rubidium lithium antimonide RbLi4Sb4 [Immm, no. 71]
functional: r²SCAN+rVV10
energy width of the hyperbolic regime: 1.80 eV
chroma: 6
lightness index L*: 72
a* (redness/greenness): -2
b* color value (+ yellow, − blue): -6
lowest plasma energy Ep over electric-field directions: 2.50 eV

CoScS [Pnma]
functional: r2SCAN
density: 5.77 g/cc
decomposition energy ΔEd (compound minus competing phases): 394 meV/atom
cohesive energy of the solid: 4.92 eV/atom
D(EF): 0.05 per eV per atom